DFT results

Cu2ZnSiTe2S2 (C2), Tl_Zn
functional: the study of a defect (r2SCAN, along one configuration coordinate)
width of the defect's emission band at half its height, at 300 K: 0.27 eV
defect's Huang-Rhys factor: 14.1